Calculated properties

r²SCAN+U+rVV10 predicts that Br12 K4 Mn3 Tl1 (Im-3m, #229) has a sizes of spin moments (with spin-orbit coupling, Tl) of 0.19 μB and a sizes of spin moments (with spin-orbit coupling, Mn) of 4.41 μB.
DFT (r2SCAN) gives Ce2 Pb1 Pt2 (P4/mbm, #127) a sizes of spin moments (with spin-orbit coupling, Ce) of 0.75 μB.
DFT (r2SCAN) gives Ir2 Si2 U1 (I4/mmm, #139) a sizes of spin moments (with spin-orbit coupling, U) of 2.08 μB.
DFT (r2SCAN) gives La1 N4 Pu2 (Cmc2_1, #36) a sizes of spin moments (with spin-orbit coupling, N) of 0.17 μB and a net spin moment (with spin-orbit coupling) of 6.73 μB per formula unit.